| formula | space group | case | theory | result |
|---|---|---|---|---|
| KCaReH9 | #62 | - | HSE06 | computed band gap with SOC 0.00 eV |
| Ca2NiRhSn2 | #26 | - | r²SCAN | computed band gap with SOC 0.00 eV |
| AgAuZn6 | P-6m2 | - | r²SCAN | computed band gap with SOC 0.00 eV |
| CaPtSn2 | #11 | - | r²SCAN | computed band gap with SOC 0.00 eV |
| Ba2CaB2N4 | #166 | - | HSE06 | computed band gap with SOC 3.25 eV |
| Mg8Be8PbSn15P32 | #1 | - | r2SCANh | computed band gap with SOC 0.91 eV; ρ 3.79 g/cc; energy above the convex hull of competing phases 75 meV per atom |
| Nb0.5Ta0.5ON | #14 | disordered solid solution | HSE06 | computed band gap with SOC 2.86 eV; computed direct band gap 3.05 eV; computed bowing parameter b of the energy gap 0.36 eV |
| Sr2Pd3PtBi4 | P-4m2 | - | HSE06 | computed band gap with SOC 0.00 eV |
| Ba2RhAuAs2 | P-6m2 | - | r2SCAN+rVV10 | computed band gap with SOC 0.00 eV |
| Fe4Ir5Zn | #123 | - | r²SCAN | computed band gap with SOC 0.00 eV |
| Ta2Rh3Pt4 | #12 | - | r²SCAN | computed band gap with SOC 0.00 eV |
| Rb3Ag2HgBr9 | P-3m1 | - | HSE06 | computed band gap with SOC 0.00 eV |
| TaP2Se6 | #146 | - | r2SCAN+rVV10 | computed band gap with SOC 0.00 eV |
| Hf2Ta4Ga3C3 | #15 | - | r²SCAN | computed band gap with SOC 0.00 eV |
| ScAgSn | #186 | - | HSE06 | computed band gap with SOC 0.00 eV |
| Hf2Co6B | #225 | - | r²SCAN | computed band gap with SOC 0.00 eV |